La2Pd5Zn2 (P4/mmm), neutral La vacancy (16-fold site), 36-atom cell, from the pure elements by SevenNet-l3i5 (machine-learned potential) → formation energy E$_{f}$ 3.3 eV
BiSnF5 (C2/c) by r²SCAN (remark: has imaginary modes) → clamped-ion dielectric permittivity ε(∞) 2.91, optical refractive index 1.70, optical anisotropy Δn 0.087, below-bandgap Fresnel reflectance 0.068, electronic part of the polarisability (α$_{el}$) 13.0 Å³ per formula unit, wavenumber of the highest-lying longitudinal polar phonon 482 cm-1
C$_{4}$H$_{7}$N$_{9}$ (P2$_{1}$/c) by r2SCAN+rVV10 → average electron effective mass 7.20 m_0
tetragonal B4DyRu4 (I41/acd) by r²SCAN → plasma energy ħω_p 2.23 eV, v$_{F}$,rms 1.64 ×10⁵ m/s, electrical resistivity times electron MFP 17.4 ×10⁻¹⁶ Ω m², minimum plasma energy ħω_p 1.86 eV, largest principal plasma frequency 2.40 eV, ρλ product along the best axis 15.2 ×10⁻¹⁶ Ω m²